SCAN+rVV10 run on SnPo (F-43m) finished: unit cell volume = 364.1 Å³, number of formula units Z = 4
LDA run on LiTaIrIn (F-43m) finished: unit cell volume (16 atoms) = 242.2 Å³, volume per atom = 15.14 Å³